- FeB-type MnB (space group Pnma, orthorhombic): GGA-PBE total magnetic moment per formula unit 1.84 μB
- RuFeRhGa (space group F-43m, cubic): DFT-LDA net moment 3.92 μB/formula unit
- full-Heusler Fe2TaAl: r²SCAN total spin moment 0.00 μB/formula unit
- Sc3Si2 (space group P4/mbm): r²SCAN (remark: the magnetic order is undecided) total magnetic moment 0.6 μB/formula unit
- KLaNiN2 (space group Cmce, orthorhombic): r²SCAN total magnetic moment 0.00 μB per formula unit
- delafossite CuFeO2: r²SCANh (remark: the magnetic order is undecided) net moment 0.00 μB/formula unit
- Al3PSe3 (space group Cmc21, orthorhombic): r²SCAN total magnetic moment 0.00 μB/formula unit
- V3Fe2 (space group P4/mmm): GGA-PBEsol (remark: doubtful: two programs disagree under PBEsol) net magnetic moment 1.06 μB/formula unit
- Ge2S3 (space group Pnma, orthorhombic): r²SCAN+rVV10 magnetic moment 0.00 μB per formula unit
- PrBe2Si2 (space group I4/mmm, tetragonal): GGA-PBE (remark: 4f moments left out) net moment 0.00 μB/formula unit
- CaInO2 (space group P4/mmm, tetragonal): r²SCAN magnetic moment 0.00 μB/formula unit
- Zr3O2 (space group Amm2, orthorhombic): GGA-PBEsol net magnetisation 0.00 μB per formula unit